{"formula": "Zr₂PtGa₂", "sg": "P4/mbm, No. 127", "xc": "DFT (r2SCAN)", "volume [Å³ per atom]": 17.8}
{"formula": "Ca2FeOsO6", "sg": "P21", "xc": "r2SCAN+U", "formation energy [eV per atom]": -2.30}
{"formula": "La₂Au₄Zn₅", "sg": "Fmmm, No. 69", "xc": "DFT (r2SCAN)", "width of hyperbolic range [eV]": 0.00, "mean interband ε2 from 800 to 2500 nm": 45}
{"formula": "LaZnIn₂", "sg": "Cmcm, No. 63", "xc": "DFT (r2SCAN)", "interband ε2 (3 eV)": 18, "interband ε2 (5 eV)": 5.9}
{"formula": "KInMo₃O₈", "sg": "P6₃mc, No. 186", "xc": "hybrid DFT (HSE06)", "calculated band gap [eV]": 1.84}
{"formula": "Cu₇Al", "sg": "Fm-3m, No. 225", "xc": "DFT (r2SCAN)", "density of states within about 0.2 eV of the Fermi level [states/eV per atom]": 0.250}
{"formula": "CaSc₃Rh₄", "sg": "R-3m, No. 166", "xc": "DFT (r2SCAN)", "volume [Å³ per atom]": 17.1}
{"formula": "ordered Cd₀.₅Zn₀.₅S", "sg": "P3m1, No. 156", "xc": "r2SCAN shifted to the HSE06 gap", "calculated onset above band gap [eV]": 0.05, "onset of direct absorption at 10 per μm [eV]": 4.00, "direct absorption at 589 nm [per μm]": 0.00, "efficiency of an ideal solar cell 0.5 μm thick by direct absorption [%]": 11.2}
{"formula": "LaTaO4", "sg": "P21/c", "xc": "DFT (r2SCAN)", "field gradient Vzz (La) [×10²¹ V/m²]": 31.9, "field gradient's asymmetry (La)": 0.38, "quadrupole coupling size (La) [MHz]": 159, "highest NQR line (La) [MHz]": 33.5, "field gradient Vzz (Ta) [×10²¹ V/m²]": -34.8, "field gradient's asymmetry (Ta)": 0.15}
{"formula": "AuGaBi₃", "sg": "Ima2, No. 46", "xc": "r2SCAN+rVV10", "plasma frequency [eV]": 3.85, "rms Fermi velocity [×10⁵ m/s]": 7.52, "resistivity times mean free path [×10⁻¹⁶ Ω m²]": 27.1, "lowest plasma frequency [eV]": 2.78, "highest plasma frequency [eV]": 4.39, "resistivity times mean free path along best axis [×10⁻¹⁶ Ω m²]": 21.5}
{"formula": "TaNb₂Ge₂", "sg": "P4/mbm, No. 127", "xc": "PET-MAD-S 1.6 (machine-learned potential)", "bulk modulus [GPa]": 165}
{"formula": "Y4Rh9Ge5", "sg": "R-3m", "case": "(10-11) surface, ending in Y over Rh, Y and Rh", "xc": "DFT (r2SCAN)", "work function [eV]": 3.32}
{"formula": "Ta14NbRh", "sg": "Cmmm", "xc": "DFT (r2SCAN)", "resistivity times mean free path along worst axis [×10⁻¹⁶ Ω m²]": 13.6}
{"formula": "ZrAu2", "sg": "I4/mmm", "xc": "DFT (r2SCAN)", "states at Fermi level with spin-orbit coupling [per eV per atom]": 0.33}
{"formula": "Ge–Te–S glass (19 at.% Ge, 44 at.% Te and 37 at.% S)", "xc": "r2SCAN with HSE06's shift", "remark": "a learned potential made the glass", "refractive index at 1550 nm": 3.234}
{"formula": "Ba₃AsI₂", "sg": "C2/m, No. 12", "xc": "r2SCAN+rVV10", "volume [Å³ per atom]": 40.9}
{"formula": "amorphous Sc2O3", "case": "interstitial C, mean over sites", "xc": "hybrid DFT (HSE06)", "remark": "this method missed its lab check; a learned potential made the glass", "vertical level above valence band (charge +3 to +4) [eV]": 0.99, "vertical level below conduction band (charge +3 to +4) [eV]": 4.49, "vertical level above valence band (charge +3 to +2) [eV]": 4.67, "vertical level below conduction band (charge +3 to +2) [eV]": 0.82, "vertical level above valence band (charge +2 to +1) [eV]": 5.11, "vertical level below conduction band (charge +2 to +1) [eV]": 0.37}
{"formula": "CuAuZn6", "sg": "P-1", "xc": "DFT (r2SCAN)", "resistivity times mean free path along worst axis [×10⁻¹⁶ Ω m²]": 11.8}
{"formula": "PuIn₃", "sg": "P4/mmm, No. 123", "xc": "WC", "remark": "not the ground state", "density of states within about 0.4 eV of the Fermi level [states/eV per atom]": 2.014, "largest spin moment on one atom [μB]": 5.094}
{"formula": "Co4Ti3Fe", "sg": "Im-3m", "xc": "PBEsol+DMFT", "largest lasting moment of a d shell in the paramagnet [μB]": 2.365, "largest instantaneous moment of a d shell [μB]": 2.634}
{"formula": "ordered Rb₀.₅K₁.₅Te", "sg": "P-4m2, No. 115", "xc": "r2SCAN+rVV10", "field gradient Vzz (Rb) [×10²¹ V/m²]": -0.43, "field gradient's asymmetry (Rb)": 0.00, "quadrupole coupling size (Rb) [MHz]": 1.40, "highest NQR line (Rb) [MHz]": 0.699, "field gradient Vzz (Te) [×10²¹ V/m²]": 2.42, "field gradient's asymmetry (Te)": 1}
{"formula": "BaHOBr", "sg": "Pnma, No. 62", "case": "(010) surface, 10.8-Å-thick slab", "xc": "r2SCAN+rVV10", "surface ionization energy [eV]": 5.58}
{"formula": "ordered AgAlTe₀.₅S₁.₅", "sg": "C2, No. 5", "case": "substitutional Ni on the Al site", "xc": "hybrid DFT (HSE06)", "transition level above valence band (+1/0) [eV]": 0.01, "transition level below conduction band (+1/0) [eV]": 2.59, "transition level above valence band (0/-1) [eV]": 0.51, "transition level below conduction band (0/-1) [eV]": 2.09}
{"formula": "CrMn₂Ni", "sg": "Fm-3m, No. 225", "xc": "PBEsol+SOC", "remark": "doubtful", "density of states within about 0.2 eV of the Fermi level [states/eV per atom]": 1.270, "largest spin moment on one atom [μB]": 2.999, "largest orbital moment on one atom, in size [μB]": 0.045}